## Cs2TlBiF6 in Fm-3m
HSE06 results
total magnetic moment: 0.00 μB per formula unit

## Sr2Mn3As2O2 in I4/mmm, tetragonal
r2SCAN results
remark: other calculations of this phase find no net moment
total magnetic moment: 13.77 μB per formula unit

## lithium zinc orthogermanate in Pc, monoclinic
r2SCAN+rVV10 results
total magnetic moment: 0.00 μB per formula unit

## ZnVSi2O6 in C2/c, monoclinic
r2SCAN+U results
total magnetic moment: 0.00 μB per formula unit

## MnPtNi4 in P2/m, monoclinic
PBEsol results
remark: another spin order may be lower
total magnetic moment: 5.97 μB per formula unit

## KNa2VO4 in Pmn21
r2SCAN results
total magnetic moment: 0.00 μB per formula unit

## HgPdS2 in Pnnm, orthorhombic
r2SCAN+rVV10 results
total magnetic moment: 0.00 μB per formula unit

## RbPt2B2 in C2/m, monoclinic
r2SCAN results
total magnetic moment: 0.00 μB per formula unit

## Sr3Al2N4 in Pnna, orthorhombic
r2SCAN+rVV10 results
total magnetic moment: 0.00 μB per formula unit

## Co3Fe in C2/m, monoclinic
PBE results
total magnetic moment: 7.52 μB per formula unit

## NaSc2Ti2VN6 in P-3m1
PBEsol results
total magnetic moment: 0.00 μB per formula unit

## Cs2TlInF6 in Fm-3m, cubic
PBE0 results
total magnetic moment: 0.00 μB per formula unit